Simulation summary

Task: estimate the r²SCAN result for AgZn3Al2 (Pmc21).
Answer: unscreened Drude plasma energy 7.23 eV, minimum Drude plasma frequency over polarization directions 4.95 eV, position of the lowest plasmon resonance 13.00 eV, LSPR quality factor −ε′/ε″ (λ = 633 nm) 0.99, α$_{s}$ (opaque sample) 17 % and visible light transmittance of a 10 nm film 9 %

Task: estimate the r²SCAN result for monoclinic SnInNb$_{3}$ (P2$_{1}$/m).
Answer: resistivity–mean free path product along the worst axis 20.7 ×10⁻¹⁶ Ω m²

Q: What does r2SCAN with HSE06 band edges give for a substitutional terbium impurity at the sodium site in MgNa$_{2}$Si$_{5}$O$_{12}$ clinopyroxene (crystallographic site 2f, (x, y, z) = (0.5, 0.46, 0.25)) (remark: further charges may be stable)?
A: The E$_{ZPL}$ (hole capture, initial charge 0) is 5.63 eV, the lattice relaxation energy for hole capture by the 0 charge state is 2.99 eV, the mean phonon energy E$_{ph}$ for capture of a hole by the 0 charge state is 51 meV, the lower bound to the Huang-Rhys S factor for hole capture at a centre in charge state 0 is 58.5, the ΔE$_{b}$ (classical, nonradiative hole capture, q = 0) is 0.58 eV and the emission peak energy for radiative hole capture in charge state 0 is 2.64 eV.

Q: What does r2SCAN+U give for monoclinic NpFeAg$_{2}$O$_{6}$ (C2/m)?
A: The ⟨V$_{Bader}$⟩(Ag) is 16.6 Å³, the ⟨V$_{Bader}$⟩(Fe) is 7.5 Å³, the ⟨V$_{Bader}$⟩(Np) is 12.9 Å³ and the ⟨V$_{Bader}$⟩(O) is 11.6 Å³.

Q: What does r2SCAN with HSE06's shift give for amorphous As23Ge21Te56 (remark: a learned potential made the glass)?
A: The refractive index at 1550 nm is 4.390.

Q: What does HSE06+SOC give for the interface of GaAsSb (50% Sb) with Al$_{0.3125}$Ga$_{0.6875}$As$_{0.375}$Sb$_{0.625}$ on a (001) InP substrate?
A: The conduction-band edge of Al$_{0.3125}$Ga$_{0.6875}$As$_{0.375}$Sb$_{0.625}$ above that of GaAs$_{0.5}$Sb$_{0.5}$ is 0.375 eV, the valence-band edge of GaAs$_{0.5}$Sb$_{0.5}$ above that of Al$_{0.3125}$Ga$_{0.6875}$As$_{0.375}$Sb$_{0.625}$ is -0.00310 eV, the calculated E$_{g}$(GaAs$_{0.5}$Sb$_{0.5}$) is 0.741 eV and the calculated E$_{g}$(Al$_{0.3125}$Ga$_{0.6875}$As$_{0.375}$Sb$_{0.625}$) is 1.11 eV.

Task: estimate the DFT-LDA result for orthorhombic Sr$_{3}$BaSeTe$_{3}$ (Amm2) ((010)-plane biaxial strain: -1%) (remark: doubtful).
Answer: electron effective mass 0.32 m₀

Q: What does r2SCAN+rVV10 give for amorphous Sn67Al33 oxide (remark: a learned potential made the glass)?
A: The specific heat capacity in the harmonic approximation at 100 K is 0.159 J/(g K), the specific heat capacity in the harmonic approximation at 150 K is 0.252 J/(g K), the specific heat capacity in the harmonic approximation at 200 K is 0.328 J/(g K), the specific heat capacity in the harmonic approximation at 250 K is 0.388 J/(g K), the specific heat capacity in the harmonic approximation at 300 K is 0.433 J/(g K) and the specific heat capacity in the harmonic approximation at 400 K is 0.491 J/(g K).

Q: What does HSE give for Si on As's site next to a vacancy of Ga in zinc-blende GaAs (F-43m) (remark: Si_As–v_Ga(0) can rearrange into a lower defect; Si_As–v_Ga can rearrange into a lower defect; v_Ga can rearrange into a lower defect)?
A: The association energy for (Si$_{\mathrm{As}}$-V$_{\mathrm{Ga}}$) (q = 0) formed from Si$_{\mathrm{As}}$ (q = -1) + V$_{\mathrm{Ga}}$ (q = 0) + h⁺ (positive if bound) is 1.20 eV.

Q: What does r²SCAN give for orthorhombic lanthanum hafnium oxynitride (I2$_{1}$2$_{1}$2$_{1}$)?
A: The electric field gradient V$_{zz}$ at La is 12.7 ×10²¹ V/m², the (V$_{xx}$ − V$_{yy}$)/V$_{zz}$ at the La site is 0.92, the absolute value of eQV_zz/h at the lanthanum nucleus is 63.1 MHz, the max. NQR freq. (La) is 12.3 MHz, the electric field gradient V$_{zz}$ at Hf is -12.8 ×10²¹ V/m² and the (V$_{xx}$ − V$_{yy}$)/V$_{zz}$ at the Hf site is 0.76.

Q: What does r²SCAN give for ZrPdIn2 (Cmcm)?
A: The DOS at E$_{F}$ is 0.61 per eV per atom.

Q: What does r²SCAN give for SrY2InO (P4/mmm)?
A: The visible light transmittance of a 10 nm film is 28 %, the width of the hyperbolic region is 0.06 eV and the ⟨ε$_{2}$^inter⟩ (800–2500 nm) is 13.

Task: estimate the DFT-LDA result for Zn4OTe2S (P-42m).
Answer: mean density of states in a window of roughly ±0.4 eV centred on E$_{F}$ 0.160 states/eV per atom

Task: estimate the HSE06+SOC result for hole carriers in rhombohedral AlSiP (R3m).
Answer: absolute Seebeck coefficient S(T = 300 K) at doping level N = 1e+18 cm⁻³ 489 μV/K, absolute Seebeck coefficient S(T = 300 K) at doping level N = 1e+19 cm⁻³ 298 μV/K, absolute Seebeck coefficient S(T = 300 K) at doping level N = 1e+20 cm⁻³ 132 μV/K and absolute Seebeck coefficient S(T = 300 K) at doping level N = 1e+21 cm⁻³ 30 μV/K

Q: What does r²SCAN give for orthorhombic AlIr$_{2}$LaB (Cmcm)?
A: The absolute value of eQV_zz/h at the aluminum nucleus is 7.94 MHz, the max. NQR freq. (Al) is 2.37 MHz, the electric field gradient V$_{zz}$ at B is -2.27 ×10²¹ V/m², the (V$_{xx}$ − V$_{yy}$)/V$_{zz}$ at the B site is 0.06, the absolute value of eQV_zz/h at the boron nucleus is 2.23 MHz and the max. NQR freq. (B) is 1.12 MHz.

Q: What does MACE-MPA-0 (machine-learned potential) give for V4Ir (C2/m)?
A: The bulk elastic modulus is 224 GPa.